{"formula": "BiSr3O", "sg": "Pm-3m, No. 221", "xc": "Eliashberg theory (on r2SCAN's linear response, with PBEsol's spin-orbit correction)", "product λ⟨ω²⟩ of EPC constant and mean square phonon frequency in r2SCAN, with any SOC correction [meV²]": 99, "logarithmic moment ω_log of the Eliashberg spectral function at the r2SCAN level, after any spin-orbit correction [meV]": 10.4}